{"compound": "orthorhombic Sc6CoCu5", "space_group": "Immm", "method": "DFT (r2SCAN)", "convex hull distance ΔE_hull [meV/atom]": 11, "cohesive energy per atom [eV/atom]": 4.30, "density of states at the Fermi level [per eV per atom]": 0.64, "band value of the electronic specific heat coefficient [mJ/(mol K²)]": 18.1, "volumetric mass density [g/cm³]": 5.34}
{"compound": "orthorhombic Y6IrZn5", "space_group": "Cmmm", "method": "DFT (r2SCAN)", "convex hull distance ΔE_hull [meV/atom]": 0.0, "cohesive energy per atom [eV/atom]": 3.77, "density of states at the Fermi level [per eV per atom]": 0.61, "band value of the electronic specific heat coefficient [mJ/(mol K²)]": 17.3, "volumetric mass density [g/cm³]": 6.61, "heat of formation with spin-orbit effects included [eV/atom]": -0.498}
{"compound": "Ti2MnIr2CuGa2", "space_group": "P-4m2", "method": "DFT (r2SCAN)", "convex hull distance ΔE_hull [meV/atom]": 54, "cohesive energy per atom [eV/atom]": 5.17, "density of states at the Fermi level [per eV per atom]": 0.29, "band value of the electronic specific heat coefficient [mJ/(mol K²)]": 5.52, "volumetric mass density [g/cm³]": 10.87, "heat of formation with spin-orbit effects included [eV/atom]": -0.611}
{"compound": "orthorhombic Ca2Ga3", "space_group": "Fdd2", "method": "DFT (r2SCAN)", "convex hull distance ΔE_hull [meV/atom]": 55, "cohesive energy per atom [eV/atom]": 3.06, "density of states at the Fermi level [per eV per atom]": 0.36, "band value of the electronic specific heat coefficient [mJ/(mol K²)]": 4.25, "volumetric mass density [g/cm³]": 4.22}
{"compound": "monoclinic Sc2TiP3", "space_group": "C2/m", "method": "DFT (r2SCAN)", "convex hull distance ΔE_hull [meV/atom]": 40, "cohesive energy per atom [eV/atom]": 5.34, "density of states at the Fermi level [per eV per atom]": 0.37, "band value of the electronic specific heat coefficient [mJ/(mol K²)]": 5.22, "volumetric mass density [g/cm³]": 3.64}
{"compound": "Mn2NbSe6", "space_group": "C2/m", "method": "r2SCAN+rVV10", "convex hull distance ΔE_hull [meV/atom]": 43, "cohesive energy per atom [eV/atom]": 4.07, "density of states at the Fermi level [per eV per atom]": 0.34, "band value of the electronic specific heat coefficient [mJ/(mol K²)]": 7.20, "volumetric mass density [g/cm³]": 5.72}
{"compound": "rhombohedral LaGaN", "space_group": "R-3m", "method": "DFT (r2SCAN)", "convex hull distance ΔE_hull [meV/atom]": 0.0, "cohesive energy per atom [eV/atom]": 5.03, "density of states at the Fermi level [per eV per atom]": 0.03, "band value of the electronic specific heat coefficient [mJ/(mol K²)]": 0.24, "volumetric mass density [g/cm³]": 6.39}
{"compound": "monoclinic CsCu2PdCl8", "space_group": "C2/m", "method": "r2SCAN+rVV10", "convex hull distance ΔE_hull [meV/atom]": 94, "cohesive energy per atom [eV/atom]": 2.97, "density of states at the Fermi level [per eV per atom]": 0.24, "band value of the electronic specific heat coefficient [mJ/(mol K²)]": 6.7, "volumetric mass density [g/cm³]": 3.52}
{"compound": "CrRh6Ir2", "space_group": "C2/m", "method": "DFT (r2SCAN)", "convex hull distance ΔE_hull [meV/atom]": 24, "cohesive energy per atom [eV/atom]": 5.67, "density of states at the Fermi level [per eV per atom]": 1.07, "band value of the electronic specific heat coefficient [mJ/(mol K²)]": 22.68, "volumetric mass density [g/cm³]": 14.17, "heat of formation with spin-orbit effects included [eV/atom]": -0.080}
{"compound": "hexagonal Hf6GaSb2", "space_group": "P-62m", "method": "DFT (r2SCAN)", "convex hull distance ΔE_hull [meV/atom]": 0.0, "cohesive energy per atom [eV/atom]": 5.69, "density of states at the Fermi level [per eV per atom]": 0.28, "band value of the electronic specific heat coefficient [mJ/(mol K²)]": 5.85, "volumetric mass density [g/cm³]": 12.11, "heat of formation with spin-orbit effects included [eV/atom]": -0.572}
{"compound": "rhombohedral Eu2PI", "space_group": "R-3m", "method": "r2SCAN+rVV10", "convex hull distance ΔE_hull [meV/atom]": 0.0, "cohesive energy per atom [eV/atom]": 4.12, "density of states at the Fermi level [per eV per atom]": 0.41, "band value of the electronic specific heat coefficient [mJ/(mol K²)]": 3.84, "volumetric mass density [g/cm³]": 6.18, "heat of formation with spin-orbit effects included [eV/atom]": -1.671}
{"compound": "Sc3Ni2Si4", "space_group": "Pnma", "method": "DFT (r2SCAN)", "convex hull distance ΔE_hull [meV/atom]": 0.0, "cohesive energy per atom [eV/atom]": 5.31, "density of states at the Fermi level [per eV per atom]": 0.37, "band value of the electronic specific heat coefficient [mJ/(mol K²)]": 7.92, "volumetric mass density [g/cm³]": 4.40}
{"compound": "orthorhombic Sc8IrAl2", "space_group": "Immm", "method": "DFT (r2SCAN)", "convex hull distance ΔE_hull [meV/atom]": 54, "cohesive energy per atom [eV/atom]": 4.64, "density of states at the Fermi level [per eV per atom]": 0.78, "band value of the electronic specific heat coefficient [mJ/(mol K²)]": 20.2, "volumetric mass density [g/cm³]": 4.25, "heat of formation with spin-orbit effects included [eV/atom]": -0.410}
{"compound": "BaPuTi2O6", "space_group": "P4/mmm", "method": "r2SCAN+U", "convex hull distance ΔE_hull [meV/atom]": 18, "density of states at the Fermi level [per eV per atom]": 0.34, "band value of the electronic specific heat coefficient [mJ/(mol K²)]": 7.9, "volumetric mass density [g/cm³]": 7.68, "density of states at the Fermi level with spin-orbit coupling [per eV per atom]": 0.25}
{"compound": "rhombohedral Mn2NiPtSb2", "space_group": "R3m", "method": "DFT (r2SCAN)", "convex hull distance ΔE_hull [meV/atom]": 11, "cohesive energy per atom [eV/atom]": 4.13, "density of states at the Fermi level [per eV per atom]": 0.31, "band value of the electronic specific heat coefficient [mJ/(mol K²)]": 4.38, "volumetric mass density [g/cm³]": 9.08, "heat of formation with spin-orbit effects included [eV/atom]": -0.472}
{"compound": "hexagonal Gd2Tl", "space_group": "P63/mmc", "method": "DFT (r2SCAN)", "convex hull distance ΔE_hull [meV/atom]": 0.0, "cohesive energy per atom [eV/atom]": 3.77, "density of states at the Fermi level [per eV per atom]": 0.80, "band value of the electronic specific heat coefficient [mJ/(mol K²)]": 5.64, "volumetric mass density [g/cm³]": 9.89, "heat of formation with spin-orbit effects included [eV/atom]": -0.433}
{"compound": "orthorhombic Sr2Zn", "space_group": "Pnma", "method": "DFT (r2SCAN)", "convex hull distance ΔE_hull [meV/atom]": 44, "cohesive energy per atom [eV/atom]": 1.78, "density of states at the Fermi level [per eV per atom]": 0.84, "band value of the electronic specific heat coefficient [mJ/(mol K²)]": 5.91, "volumetric mass density [g/cm³]": 3.56}
{"compound": "monoclinic Mg2Al5", "space_group": "C2/c", "method": "DFT (r2SCAN)", "convex hull distance ΔE_hull [meV/atom]": 59, "cohesive energy per atom [eV/atom]": 3.01, "density of states at the Fermi level [per eV per atom]": 0.36, "band value of the electronic specific heat coefficient [mJ/(mol K²)]": 5.95, "volumetric mass density [g/cm³]": 2.48}
{"compound": "CaFe6Ge6", "space_group": "P6/mmm", "method": "DFT (r2SCAN)", "convex hull distance ΔE_hull [meV/atom]": 26, "cohesive energy per atom [eV/atom]": 4.25, "density of states at the Fermi level [per eV per atom]": 0.26, "band value of the electronic specific heat coefficient [mJ/(mol K²)]": 8.1, "volumetric mass density [g/cm³]": 7.27}
{"compound": "tetragonal V4Zn", "space_group": "I4/mmm", "method": "DFT (r2SCAN)", "convex hull distance ΔE_hull [meV/atom]": 17, "cohesive energy per atom [eV/atom]": 4.05, "density of states at the Fermi level [per eV per atom]": 1.00, "band value of the electronic specific heat coefficient [mJ/(mol K²)]": 11.75, "volumetric mass density [g/cm³]": 6.51}
{"compound": "monoclinic Ti16C5N3", "space_group": "Cm", "method": "DFT (r2SCAN)", "convex hull distance ΔE_hull [meV/atom]": 34, "cohesive energy per atom [eV/atom]": 6.29, "density of states at the Fermi level [per eV per atom]": 0.63, "band value of the electronic specific heat coefficient [mJ/(mol K²)]": 35.8, "volumetric mass density [g/cm³]": 4.67}
{"compound": "tetragonal La5AlSn2", "space_group": "I4/mcm", "method": "DFT (r2SCAN)", "convex hull distance ΔE_hull [meV/atom]": 58, "cohesive energy per atom [eV/atom]": 4.34, "density of states at the Fermi level [per eV per atom]": 0.73, "band value of the electronic specific heat coefficient [mJ/(mol K²)]": 13.84, "volumetric mass density [g/cm³]": 6.11, "heat of formation with spin-orbit effects included [eV/atom]": -0.619}
{"compound": "tetragonal YInSn2", "space_group": "I4/mmm", "method": "DFT (r2SCAN)", "convex hull distance ΔE_hull [meV/atom]": 51, "cohesive energy per atom [eV/atom]": 3.70, "density of states at the Fermi level [per eV per atom]": 0.37, "band value of the electronic specific heat coefficient [mJ/(mol K²)]": 3.44, "volumetric mass density [g/cm³]": 7.20, "heat of formation with spin-orbit effects included [eV/atom]": -0.445}
{"compound": "CrPd6Te2", "space_group": "I4mm", "method": "DFT (r2SCAN)", "convex hull distance ΔE_hull [meV/atom]": 25, "cohesive energy per atom [eV/atom]": 3.89, "density of states at the Fermi level [per eV per atom]": 0.77, "band value of the electronic specific heat coefficient [mJ/(mol K²)]": 16.38, "volumetric mass density [g/cm³]": 9.51, "heat of formation with spin-orbit effects included [eV/atom]": -0.260}
{"compound": "cubic Ti3Ag", "space_group": "Pm-3n", "method": "DFT (r2SCAN)", "convex hull distance ΔE_hull [meV/atom]": 58, "cohesive energy per atom [eV/atom]": 4.21, "density of states at the Fermi level [per eV per atom]": 1.05, "band value of the electronic specific heat coefficient [mJ/(mol K²)]": 9.88, "volumetric mass density [g/cm³]": 6.20}
{"compound": "cubic LaYGa2", "space_group": "Fm-3m", "method": "DFT (r2SCAN)", "convex hull distance ΔE_hull [meV/atom]": 97, "cohesive energy per atom [eV/atom]": 4.06, "density of states at the Fermi level [per eV per atom]": 0.42, "band value of the electronic specific heat coefficient [mJ/(mol K²)]": 3.96, "volumetric mass density [g/cm³]": 6.15}
{"compound": "rhombohedral Ag3IrBr8", "space_group": "R-3m", "method": "r2SCAN+rVV10", "convex hull distance ΔE_hull [meV/atom]": 1, "cohesive energy per atom [eV/atom]": 2.77, "density of states at the Fermi level [per eV per atom]": 0.85, "band value of the electronic specific heat coefficient [mJ/(mol K²)]": 23.9, "volumetric mass density [g/cm³]": 5.98, "heat of formation with spin-orbit effects included [eV/atom]": -0.360}
{"compound": "orthorhombic NaLaPd2In4", "space_group": "Amm2", "method": "DFT (r2SCAN)", "convex hull distance ΔE_hull [meV/atom]": 0.0, "cohesive energy per atom [eV/atom]": 3.47, "density of states at the Fermi level [per eV per atom]": 0.37, "band value of the electronic specific heat coefficient [mJ/(mol K²)]": 6.88, "volumetric mass density [g/cm³]": 7.55}
{"compound": "triclinic PdAgAu4", "space_group": "P-1", "method": "DFT (r2SCAN)", "convex hull distance ΔE_hull [meV/atom]": 17, "cohesive energy per atom [eV/atom]": 3.52, "density of states at the Fermi level [per eV per atom]": 0.28, "band value of the electronic specific heat coefficient [mJ/(mol K²)]": 3.96, "volumetric mass density [g/cm³]": 16.27, "heat of formation with spin-orbit effects included [eV/atom]": -0.076}
{"compound": "rock-salt LuBi", "space_group": "Fm-3m", "method": "r2SCAN+rVV10", "convex hull distance ΔE_hull [meV/atom]": 0.0, "cohesive energy per atom [eV/atom]": 4.50, "density of states at the Fermi level [per eV per atom]": 0.11, "band value of the electronic specific heat coefficient [mJ/(mol K²)]": 0.54, "volumetric mass density [g/cm³]": 10.87, "heat of formation with spin-orbit effects included [eV/atom]": -0.912}
{"compound": "MnNi2Au", "space_group": "P4/mmm", "method": "DFT (r2SCAN)", "convex hull distance ΔE_hull [meV/atom]": 43, "cohesive energy per atom [eV/atom]": 4.16, "density of states at the Fermi level [per eV per atom]": 0.71, "band value of the electronic specific heat coefficient [mJ/(mol K²)]": 6.64, "volumetric mass density [g/cm³]": 11.75, "heat of formation with spin-orbit effects included [eV/atom]": -0.192}
{"compound": "rhombohedral AuBi2As", "space_group": "R3m", "method": "r2SCAN+rVV10", "convex hull distance ΔE_hull [meV/atom]": 115, "cohesive energy per atom [eV/atom]": 2.90, "density of states at the Fermi level [per eV per atom]": 0.38, "band value of the electronic specific heat coefficient [mJ/(mol K²)]": 3.60, "volumetric mass density [g/cm³]": 11.09, "heat of formation with spin-orbit effects included [eV/atom]": 0.145}